Simulation summary

- C5H11CuNO7S (P21): r2SCAN+rVV10 principal component of the electric field gradient at the nitrogen site -6.95 ×10²¹ V/m², asymmetry parameter η of the N EFG tensor 0.58, N quadrupolar coupling magnitude 3.44 MHz, highest nuclear quadrupole resonance frequency of nitrogen 3.07 MHz, principal component of the electric field gradient at the copper site -15.0 ×10²¹ V/m², asymmetry parameter η of the Cu EFG tensor 0.11
- ScFe6Ge4 (R-3m, no. 166): r2SCAN elastic stiffness C11 269 GPa, elastic stiffness C12 81.8 GPa, elastic stiffness C13 63.8 GPa, elastic stiffness C33 305 GPa, elastic stiffness C44 42.3 GPa, elastic stiffness C14 -8.9 GPa
- LaCr2C2 (I4/mmm, no. 139): r2SCAN average net Bader charge per La atom 1.49 e, average net Bader charge per Cr atom 0.95 e, average net Bader charge per C atom -1.70 e
- Y2PdGe3 (Fmmm, no. 69): r2SCAN unscreened free-carrier plasma energy ħω_p 3.23 eV, smallest principal value of unscreened ħω_p 2.85 eV, lowest plasmon energy ħω_pl 15.35 eV, fraction of incident sunlight absorbed by an opaque specimen 50 %, luminous transmittance of a 10 nm thick film 23 %, width of the photon-energy range with hyperbolic dispersion 0.00 eV